According to r2SCAN+U, the barium nickel neptunium oxide BaNiNpO6 [C2, no. 5] has a vibrational entropy (50 K) of 24.3 J/(mol K), a vibrational entropy (100 K) of 66.6 J/(mol K), a vibrational entropy (200 K) of 147.6 J/(mol K), a vibrational entropy (298 K) of 213.3 J/(mol K), a vibrational entropy (600 K) of 351.9 J/(mol K) and a vibrational entropy (1000 K) of 461.7 J/(mol K).

At the r2SCAN level, the lanthanum indium oxide La3InO6 [Cmc2_1, no. 36] shows a vibrational entropy (50 K) of 21 J/(mol K), a vibrational entropy (100 K) of 72 J/(mol K), a vibrational entropy (200 K) of 172 J/(mol K), a vibrational entropy (298 K) of 250 J/(mol K), a vibrational entropy (600 K) of 409 J/(mol K) and a vibrational entropy (1000 K) of 533 J/(mol K).

At the r2SCAN+rVV10 level, 4H-NbSe2 shows a vibrational entropy (50 K) of 8.4 J/(mol K), a vibrational entropy (100 K) of 30.0 J/(mol K), a vibrational entropy (200 K) of 69.0 J/(mol K), a vibrational entropy (298 K) of 96.0 J/(mol K), a vibrational entropy (600 K) of 146.4 J/(mol K) and a vibrational entropy (1000 K) of 184.2 J/(mol K). Experiment gives NbSe2 (P63/mmc) a standard entropy of 103.5 J/(mol K) (298.15 K).

According to r2SCAN+rVV10, the potassium praseodymium telluride KPrTe4 [P4/nbm, no. 125] has a vibrational entropy (50 K) of 52.8 J/(mol K), a vibrational entropy (100 K) of 126.6 J/(mol K), a vibrational entropy (200 K) of 220.8 J/(mol K), a vibrational entropy (298 K) of 278.4 J/(mol K), a vibrational entropy (600 K) of 381.6 J/(mol K) and a vibrational entropy (1000 K) of 457.8 J/(mol K).

According to r2SCAN, Ba5O13P3 [P6_3/m, no. 176] has a vibrational entropy (50 K) of 65 J/(mol K), a vibrational entropy (100 K) of 183 J/(mol K), a vibrational entropy (200 K) of 372 J/(mol K), a vibrational entropy (298 K) of 512 J/(mol K), a vibrational entropy (600 K) of 813 J/(mol K) and a vibrational entropy (1000 K) of 1063 J/(mol K).

According to r2SCAN, Sr2Ge3O8 [C2/m, no. 12] has a vibrational entropy (50 K) of 16 J/(mol K), a vibrational entropy (100 K) of 58 J/(mol K), a vibrational entropy (200 K) of 156 J/(mol K), a vibrational entropy (298 K) of 242 J/(mol K), a vibrational entropy (600 K) of 434 J/(mol K) and a vibrational entropy (1000 K) of 592 J/(mol K).

According to r2SCAN, the yttrium zirconium oxide YZr5O12 [P1, no. 1] has a vibrational entropy (50 K) of 16 J/(mol K), a vibrational entropy (100 K) of 72 J/(mol K), a vibrational entropy (200 K) of 209 J/(mol K), a vibrational entropy (298 K) of 333 J/(mol K), a vibrational entropy (600 K) of 603 J/(mol K) and a vibrational entropy (1000 K) of 823 J/(mol K).

According to r2SCAN, Cd2P3I [C2/c, no. 15] has a vibrational entropy (50 K) of 36.6 J/(mol K), a vibrational entropy (100 K) of 87.0 J/(mol K), a vibrational entropy (200 K) of 160.8 J/(mol K), a vibrational entropy (298 K) of 212.4 J/(mol K), a vibrational entropy (600 K) of 311.4 J/(mol K) and a vibrational entropy (1000 K) of 386.4 J/(mol K).

At the r2SCAN level, the thallium chromium sulfide TlCr3S5 [C2/m, no. 12] shows a vibrational entropy (50 K) of 34.2 J/(mol K), a vibrational entropy (100 K) of 83.7 J/(mol K), a vibrational entropy (200 K) of 182.7 J/(mol K), a vibrational entropy (298 K) of 258.3 J/(mol K), a vibrational entropy (600 K) of 405.9 J/(mol K) and a vibrational entropy (1000 K) of 518.4 J/(mol K).

At the r2SCAN level, the magnesium scandium gallium oxide MgScGaO4 [Imma, no. 74] shows a vibrational entropy (50 K) of 2.8 J/(mol K), a vibrational entropy (100 K) of 17.5 J/(mol K), a vibrational entropy (200 K) of 63.0 J/(mol K), a vibrational entropy (298 K) of 108.5 J/(mol K), a vibrational entropy (600 K) of 211.4 J/(mol K) and a vibrational entropy (1000 K) of 296.1 J/(mol K).

According to r2SCAN, MnNd4OSe6 [P6_3mc, no. 186] has a vibrational entropy (50 K) of 70 J/(mol K), a vibrational entropy (100 K) of 186 J/(mol K), a vibrational entropy (200 K) of 355 J/(mol K), a vibrational entropy (298 K) of 467 J/(mol K), a vibrational entropy (600 K) of 670 J/(mol K) and a vibrational entropy (1000 K) of 822 J/(mol K).

According to r2SCAN, the strontium cerium protactinium nitride Sr3Ce2PaN6 [C2/m, no. 12] has a vibrational entropy (50 K) of 25 J/(mol K), a vibrational entropy (100 K) of 95 J/(mol K), a vibrational entropy (200 K) of 230 J/(mol K), a vibrational entropy (298 K) of 331 J/(mol K), a vibrational entropy (600 K) of 528 J/(mol K) and a vibrational entropy (1000 K) of 678 J/(mol K).

According to r2SCAN+rVV10, ordered Mg0.25Cd0.75Se [P-43m, no. 215] has a vibrational entropy (50 K) of 15.0 J/(mol K), a vibrational entropy (100 K) of 34.0 J/(mol K), a vibrational entropy (200 K) of 62.2 J/(mol K), a vibrational entropy (298 K) of 80.6 J/(mol K), a vibrational entropy (600 K) of 114.6 J/(mol K) and a vibrational entropy (1000 K) of 140.0 J/(mol K).

According to r2SCAN+U, NiBa4SbO8 [Cmmm, no. 65] has a vibrational entropy (50 K) of 29 J/(mol K), a vibrational entropy (100 K) of 102 J/(mol K), a vibrational entropy (200 K) of 244 J/(mol K), a vibrational entropy (298 K) of 353 J/(mol K), a vibrational entropy (600 K) of 575 J/(mol K) and a vibrational entropy (1000 K) of 749 J/(mol K).

At the r2SCAN level, Sc2Ir intermetallic [Fd-3m, no. 227] shows a vibrational entropy (50 K) of 13.5 J/(mol K), a vibrational entropy (100 K) of 38.7 J/(mol K), a vibrational entropy (200 K) of 79.2 J/(mol K), a vibrational entropy (298 K) of 106.5 J/(mol K), a vibrational entropy (600 K) of 157.2 J/(mol K) and a vibrational entropy (1000 K) of 195.0 J/(mol K).

At the r2SCAN level, K2B6H6 [Fm-3m, no. 225] shows a vibrational entropy (50 K) of 22 J/(mol K), a vibrational entropy (100 K) of 67 J/(mol K), a vibrational entropy (200 K) of 136 J/(mol K), a vibrational entropy (298 K) of 192 J/(mol K), a vibrational entropy (600 K) of 337 J/(mol K) and a vibrational entropy (1000 K) of 477 J/(mol K).

At the r2SCAN+rVV10 level, the cesium lithium scandium iodide Cs2LiScI6 [P-3m1, no. 164] shows a vibrational entropy (50 K) of 139 J/(mol K), a vibrational entropy (100 K) of 269 J/(mol K), a vibrational entropy (200 K) of 425 J/(mol K), a vibrational entropy (298 K) of 521 J/(mol K), a vibrational entropy (600 K) of 693 J/(mol K) and a vibrational entropy (1000 K) of 820 J/(mol K).

At the r2SCAN level, the yttrium silver tungsten oxide YAgW2O8 [P2/c, no. 13] shows a vibrational entropy (50 K) of 30 J/(mol K), a vibrational entropy (100 K) of 85 J/(mol K), a vibrational entropy (200 K) of 188 J/(mol K), a vibrational entropy (298 K) of 270 J/(mol K), a vibrational entropy (600 K) of 449 J/(mol K) and a vibrational entropy (1000 K) of 593 J/(mol K).

According to r2SCAN, Li2TeO4 [P4122] has a vibrational entropy (50 K) of 5.6 J/(mol K), a vibrational entropy (100 K) of 21.7 J/(mol K), a vibrational entropy (200 K) of 67.2 J/(mol K), a vibrational entropy (298 K) of 111.3 J/(mol K), a vibrational entropy (600 K) of 212.8 J/(mol K) and a vibrational entropy (1000 K) of 296.8 J/(mol K).

According to r2SCAN+rVV10, ordered Mg0.25Hg0.75Se [P-43m, no. 215] has a vibrational entropy (50 K) of 24.2 J/(mol K), a vibrational entropy (100 K) of 45.4 J/(mol K), a vibrational entropy (200 K) of 74.6 J/(mol K), a vibrational entropy (298 K) of 93.2 J/(mol K), a vibrational entropy (600 K) of 127.4 J/(mol K) and a vibrational entropy (1000 K) of 152.6 J/(mol K).

According to r2SCAN+rVV10, NbSbF10 [P-1, no. 2] has a vibrational entropy (50 K) of 41 J/(mol K), a vibrational entropy (100 K) of 108 J/(mol K), a vibrational entropy (200 K) of 223 J/(mol K), a vibrational entropy (298 K) of 312 J/(mol K), a vibrational entropy (600 K) of 494 J/(mol K) and a vibrational entropy (1000 K) of 641 J/(mol K).

At the r2SCAN level, the iron gallium germanide Fe3GaGe2 [P6/mmm, no. 191] shows a vibrational entropy (50 K) of 10.8 J/(mol K), a vibrational entropy (100 K) of 47.4 J/(mol K), a vibrational entropy (200 K) of 120.0 J/(mol K), a vibrational entropy (298 K) of 172.2 J/(mol K), a vibrational entropy (600 K) of 272.4 J/(mol K) and a vibrational entropy (1000 K) of 348.0 J/(mol K).

According to r2SCAN, the strontium tantalum oxide Sr5Ta4O15 [P-3c1, no. 165] has a vibrational entropy (50 K) of 43 J/(mol K), a vibrational entropy (100 K) of 156 J/(mol K), a vibrational entropy (200 K) of 374 J/(mol K), a vibrational entropy (298 K) of 550 J/(mol K), a vibrational entropy (600 K) of 914 J/(mol K) and a vibrational entropy (1000 K) of 1207 J/(mol K).

According to r2SCAN+rVV10, the barium iron sulfide Ba2FeS3 [Pnma, no. 62] has a vibrational entropy (50 K) of 25.2 J/(mol K), a vibrational entropy (100 K) of 75.6 J/(mol K), a vibrational entropy (200 K) of 156.0 J/(mol K), a vibrational entropy (298 K) of 210.6 J/(mol K), a vibrational entropy (600 K) of 311.4 J/(mol K) and a vibrational entropy (1000 K) of 387.0 J/(mol K).